Computed values

HgIn<sub>2</sub>Se<sub>3</sub> (C2/m) was studied in r2SCAN+rVV10, where its unit-cell volume equals 749.3 Å³, its number of formula units Z equals 4 and its volume per atom equals 31.22 Å³.